{"compound": "monoclinic CoC2N2S2", "space_group": "C2/m", "method": "optB88-vdW+U", "remark": "other calculations of this phase find no net moment", "magnetic moment [μB per formula unit]": 3.00}
{"compound": "CrNi2", "space_group": "Fmmm", "method": "MS1", "magnetic moment [μB per formula unit]": 0.45}
{"compound": "cubic MgCd3Se4", "space_group": "P-43m", "method": "r²SCAN+rVV10", "magnetic moment [μB per formula unit]": 0.00}
{"compound": "tetragonal Mn2Ag", "space_group": "I4/mmm", "method": "DFT-PBEsol", "remark": "not the ground state", "magnetic moment [μB per formula unit]": 6.59}